Computed values

Formula & Symmetry & Functional & Result & experiment \\
\hline
Sr2RhAs & P21/m & r2SCAN+rVV10 & energy above hull (E$_{hull}$) 132 meV per atom; cohesive energy E$_c$ 4.01 eV atom⁻¹; N(E$_F$) 0.10 per eV per atom; bare linear specific-heat coefficient γ$_b$ 1.00 mJ/(mol K²); crystal density 5.45 g/cm3 & - \\
hexagonal Zr$_4$AuC$_2$P & No. 187 & r2SCAN meta-GGA & energy above hull (E$_{hull}$) 52 meV per atom; cohesive energy E$_c$ 6.60 eV atom⁻¹; N(E$_F$) 0.39 per eV per atom; bare linear specific-heat coefficient γ$_b$ 7.44 mJ/(mol K²); crystal density 7.80 g/cm3; formation energy with SOC -1.011 eV atom⁻¹ & - \\
orthorhombic Y$_2$BiIrO$_8$ & No. 65 & r2SCAN meta-GGA & S$_{vib}$(50 K) 18 J/(mol K); S$_{vib}$(100 K) 66 J/(mol K); S$_{vib}$(200 K) 167 J/(mol K); S$_{vib}$(298 K) 252 J/(mol K); S$_{vib}$(600 K) 434 J/(mol K); S$_{vib}$(1000 K) 581 J/(mol K) & - \\
3R-ZrCl$_2$ & - & r2SCAN+rVV10 & heat capacity at 50 K and constant volume 11.1 J/(mol K); heat capacity at 100 K and constant volume 36.3 J/(mol K); heat capacity at 200 K and constant volume 60.6 J/(mol K); heat capacity at 298 K and constant volume 67.8 J/(mol K); heat capacity at 600 K and constant volume 72.9 J/(mol K); heat capacity at 1000 K and constant volume 74.1 J/(mol K) & heat capacity = 72.6 J/(mol K) (trigonal, 298 K) \\
tetragonal YRh$_2$GaSn & No. 129 & PBEsol+DMFT & γ$_{el}$ 7.570 mJ/(mol K²) & - \\
cubic RhIn$_2$ & No. 225 & PBEsol+DMFT & γ$_{el}$ 3.750 mJ/(mol K²) & - \\
orthorhombic FeSbTe & No. 31 & r2SCAN meta-GGA & energy above hull (E$_{hull}$) 80 meV per atom; cohesive energy E$_c$ 3.17 eV atom⁻¹; N(E$_F$) 0.13 per eV per atom; bare linear specific-heat coefficient γ$_b$ 0.96 mJ/(mol K²); crystal density 7.91 g/cm3; formation energy with SOC -0.004 eV atom⁻¹ & FeSbTe (arsenopyrite type, P21/c): density = 7.97 g/cm³ (298 K, X-ray density) \\
orthorhombic Pd$_3$Ge & No. 63 & r2SCAN meta-GGA & energy above hull (E$_{hull}$) 33 meV per atom; cohesive energy E$_c$ 4.45 eV atom⁻¹; N(E$_F$) 0.46 per eV per atom; bare linear specific-heat coefficient γ$_b$ 4.28 mJ/(mol K²); crystal density 10.87 g/cm3 & - \\
HfP2 & I4/mcm & r2SCAN meta-GGA & energy above hull (E$_{hull}$) 0.0 meV per atom; cohesive energy E$_c$ 5.40 eV atom⁻¹; N(E$_F$) 0.13 per eV per atom; bare linear specific-heat coefficient γ$_b$ 0.93 mJ/(mol K²); crystal density 7.81 g/cm3; formation energy with SOC -1.015 eV atom⁻¹ & HfP2 (Pnma): density = 8.165 g/cm³ (X-ray) \\
cubic Ta$_6$NiRh & No. 200 & r2SCAN meta-GGA & energy above hull (E$_{hull}$) 59 meV per atom; cohesive energy E$_c$ 7.45 eV atom⁻¹; N(E$_F$) 0.60 per eV per atom; bare linear specific-heat coefficient γ$_b$ 11.28 mJ/(mol K²); crystal density 15.6 g/cm3; formation energy with SOC -0.218 eV atom⁻¹ & - \\
monoclinic TaPdTe$_2$ & No. 14 & r2SCAN+rVV10 & energy above hull (E$_{hull}$) 51 meV per atom; cohesive energy E$_c$ 4.84 eV atom⁻¹; N(E$_F$) 0.33 per eV per atom; bare linear specific-heat coefficient γ$_b$ 3.12 mJ/(mol K²); crystal density 9.22 g/cm3; formation energy with SOC -0.392 eV atom⁻¹ & - \\
monoclinic Y$_8$PtZn$_2$ & No. 12 & r2SCAN meta-GGA & energy above hull (E$_{hull}$) 67 meV per atom; cohesive energy E$_c$ 4.14 eV atom⁻¹; N(E$_F$) 0.74 per eV per atom; bare linear specific-heat coefficient γ$_b$ 19.1 mJ/(mol K²); crystal density 5.80 g/cm3; formation energy with SOC -0.354 eV atom⁻¹ & - \\